When the NbN (100)/ML WS2 contact is calculated with r2SCAN+rVV10, the unrelaxed W_sep is 1.01 J/m2, the interfacial spacing is 2.82 Å, the work function Φ of the contact is 3.21 eV and the vacuum level with the sheet relative to that without it is 0.902 eV.

When amorphous Ta0.6Hf0.4O2.3 on GaN is calculated with r2SCAN with hybrid band edges (remark: a learned potential made the glass; this method failed a lab check: barrier for electrons), the conduction band offset (barrier for electrons) is 1.561 eV.

When Ba2Au4In3Sb (P-4m2) is calculated with DFT (r2SCAN), the DOS(E_F) (with SOC) is 0.62 per eV per atom.

When LuRhF6 (R-3) is calculated with SevenNet-0 (machine-learned potential) (remark: without LO-TO splitting), the highest phonon wavenumber at q = 0 (without LO–TO splitting) is 562 cm⁻¹.

When Sc4Ni2CuAg (R-3m) is calculated with DFT (r2SCAN), the ε_2 at 0.5 eV excluding the intraband (Drude) term is 46, the ε_2 at 0.75 eV excluding the intraband (Drude) term is 18, the ε_2 at 1 eV excluding the intraband (Drude) term is 8.6, the ε_2 at 1.25 eV excluding the intraband (Drude) term is 4.7, the ε_2 at 1.5 eV excluding the intraband (Drude) term is 4.9 and the ε_2 at 2 eV excluding the intraband (Drude) term is 8.4.

When InAl2N3 (P-3m1) (+1.6% [11-20] uniaxial strain) is calculated with SG4, the energy relative to the unstrained structure is 2.782 meV atom⁻¹ and the tension-positive uniaxial stress is 5.833 GPa.

We ran r2SCAN+rVV10 and r2SCAN on BaCaZnSb2 (Cmc21) and found that its elastic stiffness C44 is 16.7 GPa, its elastic stiffness C55 is 27.9 GPa and its elastic stiffness C66 is 41.9 GPa.

We ran DFT (r2SCAN) on 3R-YCuO2 and found that its Cu–O nearest-neighbor distance is 1.81 Å and its Y–O nearest-neighbor distance is 2.28 Å.

When BaWN3 (C2/m) is calculated with DFT (r2SCAN), the G is 42.4 GPa, the Young's modulus is 113 GPa, the ν is 0.33, the density is 7.14 g/cm^3, the B is 112 GPa and the elastic anisotropy index Aᵁ is 0.56.

We ran hybrid DFT (HSE06) on Ba(OH)2·H2O (Pmc21) and found that its computed minimum vertical gap between the valence and conduction bands is 6.21 eV and its computed SOC-corrected band gap is 6.14 eV.

When La3ZnGa2 (P4/mmm) is calculated with DFT (r2SCAN), the DOS near E_F (about ±0.2 eV) is 0.806 states/eV per atom, the shear modulus (VRH average) is 26.41 GPa, the Young's modulus E in the Hill approximation is 67.82 GPa, the second-order elastic constant C11 is 73.78 GPa, the second-order elastic constant C12 is 38.38 GPa and the second-order elastic constant C13 is 42.36 GPa.

When La2YAg (Imm2) is calculated with DFT (r2SCAN), the electron population outside the atomic regions per formula unit is 0.09.